compound, symmetry, system, functional, remark, result
monoclinic CoMn₂Se₄, C2/m, -, DFT (r2SCAN), -, Co 3d electron count per atom (filled states) 7.7; Co 3d-band center vs. EF (occupied states) -1.85 eV; Mn 3d electron count per atom (filled states) 5.3; Mn 3d-band center vs. EF (occupied states) -3.63 eV; Se 4p electron count per atom (filled states) 4.7; Se 4p-band center vs. EF (occupied states) -3.67 eV
PbCl2-type ThS2, Pnma, -, HSE06 + spin-orbit coupling, -, 900 K conductivity-to-relaxation-time ratio (undoped) 9e-05 ×10¹⁸ per Ω m s
triclinic C₃₀H₂₆F₈S₂, P-1, -, hybrid DFT (HSE06), -, calculated minimum direct band gap 3.16 eV; calculated E_gap with SO coupling 2.81 eV
hexagonal La₃Mg₃Pd₂Pt, P-62m, -, DFT (r2SCAN), -, reflection dip wavelength λ_dip 390 nm; reflectivity at the dip 40 %
tetragonal Mg₅Pd₄In₄, I4/m, -, DFT (r2SCAN), -, bare plasma frequency ωpl 5.24 eV; rms Fermi velocity ⟨v_F²⟩^(1/2) 8.34 ×10⁵ m/s; product of resistivity and mean free path 16.3 ×10⁻¹⁶ Ω m²; lowest plasma frequency ωp 4.58 eV; plasma frequency along the direction where it is highest 6.36 eV; product of bulk resistivity and mean free path (ρ0λ) along the optimal axis 12.0 ×10⁻¹⁶ Ω m²
orthorhombic HfTi₂N, Cmmm, -, DFT (r2SCAN), -, calculated band-gap energy 0.00 eV
orthorhombic Tb₃SbO₇, Cmcm, -, DFT (r2SCAN), -, formation energy -3.25 eV per atom
MnTiS4, P2/m, -, r²SCAN+rVV10, -, shear elastic modulus 21.1 GPa; Young's modulus E 53.3 GPa; ν 0.27; mass density 3.33 g cm⁻³; B 30.3 GPa; universal anisotropic index 9.5
InGa7N8, Cm, "N on Ga's site, site 4b at 0.34 0.25 0.17", r²SCAN with HSE06 band edges, further charges may be stable, "zero-phonon transition energy for electron capture by the q = +1 defect 1.52 eV; lattice reorganization energy λ (e⁻ capture, initial q = +1) 1.26 eV; average vibrational quantum for electron capture by a centre of charge +1 36 meV; Huang–Rhys factor S (lower bound, electron capture, q = +1) 34.8; classical electron capture barrier ΔEb (initial charge +1) 0.01 eV"
rhombohedral IrTe₆I₃, R-3c, -, r²SCAN+rVV10, -, formation energy -0.21 eV per atom
Ag2TaNbO6, R3, -, "HSE06, of the electrons alone, at long wavelengths", -, birefringence δ 0.066; refractive index n 2.304
orthorhombic BiTi₈O₇, Cmmm, "neutral Vac_{Bi}, Bi-rich", DFT (r2SCAN), -, E_f (unrelaxed) 1.32 eV
hexagonal Zr₆WGa₂, P-62m, -, DFT (r2SCAN), -, DOS at EF 0.62 per eV per atom
rhombohedral NaNCO, R3m, at 8 GPa, DFT-PBEsol, -, ΔV/V -18.23 %
orthorhombic HfRuPtCu, Pmmm, -, DFT (r2SCAN), -, Ru spin moment magnitude (with SOC) 0.35 μ_B; net μ_spin (SOC) 0.40 μB per formula unit
tetragonal silver gallium germanium sulfide (AgGaGeS₄), I-4, Ga_{Ag}, r²SCAN with HSE06 band edges, further charges may be stable, number of unpaired electrons (q = +2) 0.00; number of unpaired electrons (q = +1) 1; number of unpaired electrons (q = 0) 0.00
rhombohedral Mg₂STe, R3m, "neutral Vac_{Te}, 64-atom cell, from the pure elements", DFT-PBEsol, -, formation enthalpy 2.56 eV
orthorhombic AgPuTiS₄, Imma, -, DFT (r2SCAN), -, electric field gradient Vzz at Ag 3.42 ×10²¹ V/m²; asymmetry parameter η of the Ag EFG tensor 0.93; electric field gradient Vzz at Ti 1.89 ×10²¹ V/m²; asymmetry parameter η of the Ti EFG tensor 0.58; Ti NQCC (absolute value) 11.3 MHz; maximum titanium nuclear quadrupole resonance (NQR) frequency 2.33 MHz
Na2MgTe2, Ibam, -, r²SCAN+rVV10, -, ⟨q_Bader⟩(Na) 0.85 e; ⟨q_Bader⟩(Mg) 1.59 e; ⟨q_Bader⟩(Te) -1.65 e
LaTaO4, C2/c, -, DFT (r2SCAN), -, energy separation between the two highest valence bands 0.17 eV
tetragonal tantalum digermanide (TaGe₂), I4/mmm, -, HISS, -, average DOS within approximately ±0.2 eV of the Fermi level 0.204 states/eV per atom; mean carrier speed at the Fermi energy 10.46 10⁵ m/s
La8Bi3Te4Se, R-3m, -, r²SCAN+rVV10, -, La–Se nearest-neighbor distance 3.14 Å; La–Bi nearest-neighbor distance 3.24 Å; La–Te nearest-neighbor distance 3.24 Å
hexagonal Ta₄AuC₂S, P-6m2, -, DFT (r2SCAN), -, asymmetry parameter η of the C EFG tensor 0.00; electric field gradient Vzz at S 4.78 ×10²¹ V/m²; asymmetry parameter η of the S EFG tensor 0.00; S NQCC (absolute value) 8.02 MHz; maximum sulfur nuclear quadrupole resonance (NQR) frequency 4.01 MHz
triclinic Cs₂K₂Cd₃O₅, P-1, -, DFT (r2SCAN), -, energy separation between the two highest valence bands 0.01 eV